Formula & Symmetry & Theory & Remark & Highest polar longitudinal optical phonon frequency [cm-1] & measured \\
\hline
SrMn(PO4)2 & C2/m & r2SCAN+U and HSE06 & - & 1194 & - \\
half-Heusler TiRhSb & F-43m, no. 216 & DFT (r2SCAN) & - & 279 & - \\
Cr(N2H5)2(SO4)2 & P-1, no. 2 & r2SCAN+rVV10 and HSE06 & - & 3437 & - \\
Sr2ZnP2 & Cmc21, no. 36 & r2SCAN and r2SCAN+rVV10 & - & 316 & - \\
YInSe3 & P3m1 & r2SCAN and r2SCAN+rVV10 & - & 266 & - \\
Fe(BF4)F & C2/c, no. 15 & r2SCAN+U and HSE06 & has imaginary modes & 1152 & - \\
BiCu3S3 & P212121, no. 19 & DFT (r2SCAN) & - & 346 & - \\
jacobsite (MnFe2O4) & - & r2SCAN+U and HSE06 & - & 618 & - \\
rock-salt LiH & - & DFT (r2SCAN) & - & 1125 & zone-centre LO phonon 1120 cm⁻¹ (natural Li, infrared reflectivity) \\
KScO2 & R-3m, no. 166 & DFT (r2SCAN) & - & 615 & - \\
K3Pb2Cl8 & P-1, no. 2 & r2SCAN+rVV10 and HSE06 & - & 220 & - \\
Mn4OF6 & P42/nmc, no. 137 & r2SCAN+U and HSE06 & - & 556 & - \\
rock-salt CaSe & Fm-3m, no. 225 & r2SCAN and r2SCAN+rVV10 & - & 269 & zone-centre LO phonon 220 cm⁻¹ \\
AgCd2AlTe4 & I-42m, no. 121 & r2SCAN and r2SCAN+rVV10 & - & 316 & - \\
KLaS2 & R-3m, no. 166 & r2SCAN and r2SCAN+rVV10 & - & 294 & - \\
Zn2ScSbO6 & R3, no. 146 & DFT (r2SCAN) & - & 732 & - \\